SevenNet-0 (machine-learned potential) predicts that VWO5 (space group C2/c) has a unit cell volume (28 atoms) of 433.4 Å³ and a volume per atom of 15.48 Å³.

DFT (LDA) predicts that Nb5CN4 (space group R-3m) has a unit cell volume (hexagonal axes) of 313.8 Å³ and a number of formula units Z of 3.

rigid-ion Morse (force field) gives SnO2 (space group P42/nmc) a cell volume V of 70.58 Å³ and a number of formula units Z of 2.

optB86b-vdW gives Cu3IrCd8 (space group Pm-3m) a cell volume of 247.0 Å³ and a number of atoms in the cell of 12.

revPBE+D3(BJ) gives orthorhombic CsAgCl2 a cell volume V of 490.3 Å³ and a number of atoms in the cell of 16.

LAK predicts that Mg2Sb2O7 (space group C2/m) has a unit-cell volume (22 atoms) of 301.8 Å³ and a volume per atom of 13.72 Å³.

r2SCAN+D4 gives RhTe3 (space group Pnnm) a unit-cell volume of 422.6 Å³, a number of atoms in the cell of 16 and a volume per atom of 26.41 Å³.

GFN1-xTB (tight binding) predicts that SnC2Si5 (space group Cm) has a volume of the unit cell of 252.3 Å³, a number of atoms in the cell of 16 and a volume per atom of 15.77 Å³.

DFT-HSE06 gives NbW4 (space group I4/m) a unit cell volume of 161.4 Å³, a number of atoms in the cell of 10 and a volume per atom of 16.14 Å³.

DFT-PBE gives W2N (space group P-31m) a unit-cell volume (Z = 3) of 112.3 Å³.

DFT-PBE predicts that TiW3 (space group Fm-3m) has a cell volume V (Z = 4) of 255.8 Å³.

DFT (LDA) predicts that Sr2ZrSnO6 (space group P4/mmm) has a unit-cell volume (10 atoms) of 134.3 Å³.

DFT-PBEsol gives ScYO3 (space group C2/m) a unit cell volume of 266.2 Å³ and a number of atoms in the cell of 20.

DFT-HSE06 gives BaRhSiGe2 (space group Fmm2) a volume of the conventional unit cell (20 atoms) of 406.3 Å³.

DFT-r2SCAN gives ScZr3Zn8 (space group R3m) a unit-cell volume (hexagonal axes) of 596.5 Å³ and a number of formula units Z of 3.

DFT-PBEsol predicts that rock-salt RbBr (space group Fm-3m) has a unit cell volume of 320.2 Å³ and a number of formula units Z of 4.

DFT-r2SCAN predicts that Ta4Ni (space group Fmmm) has a conventional cell volume (20 atoms) of 331.6 Å³ and a volume per atom of 16.58 Å³.

DFT-HSE06 gives HfAuAg2 (space group I4/mmm) a conventional cell volume (8 atoms) of 144.8 Å³ and a volume per atom of 18.10 Å³.

DFT-PBEsol gives AgBiS2 (space group R-3m) a volume of the conventional unit cell (hexagonal axes) of 254.6 Å³, a number of formula units Z of 3 and a volume per atom of 21.22 Å³.

DFT-r2SCAN predicts that Er2TeO6 (space group P42/mnm) has a volume of the conventional unit cell of 238.9 Å³, a number of atoms in the cell of 18 and a volume per atom of 13.27 Å³.

DFT-r2SCAN predicts that Cd4HfGeO8 (space group C2/m) has a unit cell volume (Z = 2) of 377.8 Å³ and a volume per atom of 13.49 Å³.

DFT (LDA) gives cubic WC a unit-cell volume (Z = 4) of 80.63 Å³ and a volume per atom of 10.08 Å³.

r2SCAN+rVV10 gives L12 ScPt3 a conventional cell volume (Z = 1) of 62.24 Å³.

PET-MAD-S 1.6 (machine-learned potential) predicts that cubic BaTiO3 (space group Pm-3m) has a conventional cell volume of 63.70 Å³ and a number of atoms in the cell of 5.